GaMn3Ti2 [No. 194] was studied in DFT (PBEsol), where its unit cell volume (12 atoms) equals 152.9 Å³. Be3Mg2SSe4 [No. 160] was studied in hybrid DFT (HSE06), where its unit cell volume (hexagonal axes) equals 594.8 Å³ and its number of atoms in the cell equals 30. Pb4STe3 [No. 12] was studied in PET-OMat-S (machine-learned potential), where its unit cell volume (16 atoms) equals 531.1 Å³. As2Ga2InP [No. 119] was studied in DFT (PBEsol), where its unit cell volume (12 atoms) equals 281.7 Å³. Within DFT (r2SCAN), Cu2Ni5Y12 [No. 44] is found to have a unit cell volume of 908.6 Å³, a number of atoms in the cell of 38 and a volume per atom of 23.91 Å³. Ca2AuAl [Amm2] was studied in DFT (r2SCAN), where its unit cell volume equals 214.6 Å³ and its number of formula units Z equals 2. Within PET-OMat-S (machine-learned potential), Ag2AlTi [No. 225] is found to have a unit cell volume (16 atoms) of 267.8 Å³ and a volume per atom of 16.74 Å³. Cl6SnZn [No. 148] was studied in hybrid DFT (HSE06), where its unit cell volume (hexagonal axes, Z = 3) equals 569.4 Å³. Within DFT (r2SCAN), AsMg2Rb2Sb [No. 99] is found to have a unit cell volume of 188.4 Å³ and a number of formula units Z of 1. Within DFT (r2SCAN), PaPS [Pca21] is found to have a unit cell volume of 281.4 Å³ and a number of formula units Z of 4. Within hybrid DFT (HSE06), BaHfP2 [No. 166] is found to have a unit cell volume (hexagonal axes, 12 atoms) of 293.6 Å³. BaSi [Cmcm] was studied in optB86b-vdW, where its unit cell volume (Z = 4) equals 244.9 Å³. Within DFT (r2SCAN), Cu3Ni3Te [No. 194] is found to have a unit cell volume (Z = 2) of 180.3 Å³. Within DFT (r2SCAN), AmKNaO5Ta [No. 129] is found to have a unit cell volume of 268.7 Å³ and a number of atoms in the cell of 18. Within DFT (PBEsol), CoCu2Al4 [C2/m] is found to have a unit cell volume (Z = 2) of 184.9 Å³. MnPd4 [No. 87] was studied in DFT (r2SCAN), where its unit cell volume (Z = 2) equals 149.0 Å³. GaHgKSe4Zn [No. 82] was studied in DFT (PBEsol), where its unit cell volume (Z = 2) equals 445.4 Å³. Within SevenNet-0 (machine-learned potential), AlAs3In2 [No. 156] is found to have a unit cell volume (Z = 1) of 165.3 Å³. B2Mo4Ta5 [No. 65] was studied in DFT (r2SCAN), where its unit cell volume (Z = 2) equals 321.6 Å³ and its volume per atom equals 14.62 Å³. Cl2Cs2F4Pt [No. 139] was studied in hybrid DFT (HSE06), where its unit cell volume equals 439.5 Å³, its number of atoms in the cell equals 18 and its volume per atom equals 24.42 Å³. HgSn3S4 [R-3m] was studied in DFT (PBE), where its unit cell volume (hexagonal axes, Z = 3) equals 579.2 Å³ and its volume per atom equals 24.14 Å³. In4SSe2Te [No. 156] was studied in PET-OMat-S+D3(BJ) (machine-learned potential), where its unit cell volume (8 atoms) equals 240.8 Å³ and its volume per atom equals 30.10 Å³. Hf4AsPTe4 [C2/m] was studied in r2SCAN+D3(BJ), where its unit cell volume (20 atoms) equals 503.3 Å³. Within DFT (PBEsol), Al3Cu3Ni [No. 8] is found to have a unit cell volume (14 atoms) of 173.2 Å³. Within DFT (r2SCAN), Cr2Ir3Ti [No. 132] is found to have a unit cell volume (36 atoms) of 505.8 Å³. Within DFT (LDA), ScAsSe2Te [R3m] is found to have a unit cell volume (hexagonal axes, 15 atoms) of 352.9 Å³ and a volume per atom of 23.52 Å³. GeLi3 [No. 225] was studied in GAM, where its unit cell volume (16 atoms) equals 259.7 Å³. Within DFT (PBEsol), LaAlGe (lanthanum aluminum germanide) [No. 109] is found to have a unit cell volume of 273.8 Å³ and a number of atoms in the cell of 12. Within r2SCAN+U, MgO20P4V4 [No. 1] is found to have a unit cell volume of 330.9 Å³ and a number of formula units Z of 1. Lu5O9Y [No. 8] was studied in DFT (r2SCAN), where its unit cell volume (Z = 2) equals 390.0 Å³ and its volume per atom equals 13.00 Å³. Within optB88-vdW, BInTi3 [No. 221] is found to have a unit cell volume of 81.18 Å³ and a number of atoms in the cell of 5. Bi2Pt3Sn [No. 63] was studied in DFT (r2SCAN), where its unit cell volume (24 atoms) equals 531.4 Å³.